DFT results

LuAl2Si2 (P-3m1, No. 164) / r²SCAN+SOC / volume of the unit cell (5 atoms) 95.90 Å³
NbCo6Ge3Si3 (P6mm, No. 183) / MACE-MPA-0 (machine-learned potential) / volume of the unit cell (13 atoms) 161.4 Å³
LiCrS2 (P-3m1, No. 164) / DFT (r2SCAN) / volume of the unit cell 63.00 Å³ / number of atoms in the cell 4
magnesium orthogermanate (Mg2GeO4) (P-3m1, No. 164) / SevenNet-0+D3(BJ) (machine-learned potential) / volume of the unit cell (Z = 2) 155.1 Å³